At the r²SCAN with HSE06 band edges level, a N vacancy (V$_\text{N}$) in monoclinic La$_{5}$O$_{2}$NS$_{4}$ (space group C2/m) (remark: further charges may be stable) shows a transition level above valence band (+3/+2) of 1.05 eV, a transition level below conduction band (+3/+2) of 1.22 eV, a transition level above valence band (+2/+1) of 1.98 eV and a transition level below conduction band (+2/+1) of 0.29 eV.
According to r²SCAN with HSE06 band edges, a Cu antisite on the In site (Cu$_\text{In}$) in monoclinic CuInW$_{2}$O$_{8}$ (space group C2/c) (remark: further charges may be stable) has a transition level above valence band (-1/-2) of 0.51 eV and a transition level below conduction band (-1/-2) of 1.17 eV.
At the r²SCAN with HSE06 band edges level, an In vacancy (V$_\text{In}$) in trigonal ordered AgIn$_{0.5}$Al$_{0.5}$O$_{2}$ (space group P-3m1) (remark: further charges may be stable) shows a transition level above valence band (+1/-1) of 0.53 eV, a transition level below conduction band (+1/-1) of 1.52 eV, a transition level above valence band (-2/-3) of 1.23 eV and a transition level below conduction band (-2/-3) of 0.82 eV.
According to DD-RSH-CAM, a H vacancy (V$_\text{H}$) in monoclinic C$_{6}$H$_{11}$N$_{3}$ (space group C2/c) (site 8f at 0.25 0.42 0.23) has a transition level above valence band (+1/0) of 3.56 eV, a transition level below conduction band (+1/0) of 3.98 eV, a transition level above valence band (0/-1) of 5.90 eV and a transition level below conduction band (0/-1) of 1.64 eV.
At the HSE06 level, O incorporated on the N sublattice (O$_\text{N}$) in tetragonal Li$_{5}$La$_{5}$Si$_{4}$N$_{12}$ (space group P-4b2) (site 8i at 0.03 0.33 0.81) (remark: further charges may be stable) shows a transition level above valence band (+1/0) of 3.48 eV and a transition level below conduction band (+1/0) of 0.06 eV.
According to HSE06, N on S's site in hexagonal Ga2S3 (space group P61) (site 6a at 0.0 0.35 0.87) (remark: further charges may be stable) has a transition level above valence band (0/-1) of 0.39 eV and a transition level below conduction band (0/-1) of 2.54 eV.
At the HSE06 level, a H interstitial (H$_\text{i}$) in tetragonal ordered CdTe$_{0.25}$Se$_{0.5}$S$_{0.25}$ (space group I-42m) shows a transition level above valence band (+1/0) of 1.54 eV and a transition level below conduction band (+1/0) of 0.02 eV.
At the HSE06 level, interstitial Sn in ZrSnF6 (space group P2/c) (remark: further charges may be stable) shows a transition level above valence band (+4/+2) of 1.28 eV, a transition level below conduction band (+4/+2) of 3.75 eV, a transition level above valence band (+2/0) of 3.00 eV, a transition level below conduction band (+2/0) of 2.03 eV, a transition level above valence band (0/-2) of 4.00 eV and a transition level below conduction band (0/-2) of 1.03 eV.